{"formula": "LiBe2(BO3)F2", "sg": "P1", "xc": "r2SCAN+rVV10", "net moment per formula unit [μB]": 0.00}
{"formula": "Co2ZnAl3", "sg": "P4/mmm", "xc": "N12", "remark": "other calculations of this phase find no net moment", "total spin moment [μB/formula unit]": 0.62}